Simulation summary

compound	symmetry	system	method	remark	result
ZrMoB₃	#63	-	r²SCAN	-	bare conduction-electron plasma energy Ep 4.36 eV; lowest bare plasma energy over all polarisations 3.86 eV; energy of the lowest plasmon mode 22.55 eV; plasmonic figure of merit −ε′/ε″ at 633 nm 0.05; solar absorptance at zero transmittance 42 %; visible light transmittance of a 10 nm film 22 %
HfAg₂Zn₉	#166	-	r²SCAN	-	minimum Zn–Zn interatomic distance 2.49 Å; shortest Ag–Zn bond length 2.86 Å; shortest Hf–Zn bond length 2.93 Å
Cu2MgO4	I41/a	Li on Mg's site, in equilibrium with the phases into which the crystal would decompose	r2SCAN with HSE06 band edges	-	E_f(q = +1, EF = E_VBM) 1.24 eV; E_f(q = -1, EF = E_VBM) 2.78 eV
Rb₂ZrBr₅I	#107	-	HSE	-	theoretical minimum vertical band gap 3.400 eV
Rb₃PtO₂	#58	-	r2SCAN+rVV10	-	formation energy per atom -1.06 eV/atom
HgZnNiF6	P-31c	-	r2SCAN+U	-	modulus of rigidity 23.0 GPa; Young's modulus 63.7 GPa; Poisson's coefficient ν 0.38; volumetric mass density 6.21 g/cm^3; bulk modulus (K) 85.9 GPa; universal elastic anisotropy index 0.64
Zr₃Pd₁₂Ag	#123	-	r²SCAN	-	⟨V_Bader⟩(Zr) 12.4 Å3; ⟨V_Bader⟩(Pd) 16.8 Å3; ⟨V_Bader⟩(Ag) 15.7 Å3
BiCoIrO6	P42nm	at 600 K	r2SCAN+U	-	intragrain lattice thermal conductivity along a for a grain size of 100 nm 3.6 W/m·K; intragrain lattice thermal conductivity along b for a grain size of 100 nm 3.6 W/m·K; lattice thermal conductivity along the c axis within a single 100 nm grain 3.3 W/m·K
amorphous La80Si20 oxide	-	-	r2SCAN+rVV10	a learned potential made the glass	gravimetric density 5.773 g/cm^3; Young's modulus 77.6 GPa; average cation coordination number 6.24; mean bond distance 2.370 Å; ΔE_form -3.60 eV/atom
Dy/GaP(110) Schottky contact	-	-	r²SCAN	-	interfacial energy -2.97 J/m2
LaY(AsO₄)₂	#82	temperature: 300 K	r²SCAN	-	phonon frequency below which 50% of the heat is carried 76 cm^-1; phonon frequency below which 90% of the heat is carried 196 cm^-1
GdRh₃B₂ (0001)	#191	terminated by 3 Rh, with GdB₂ beneath	r²SCAN	-	E_vac − EF 4.74 eV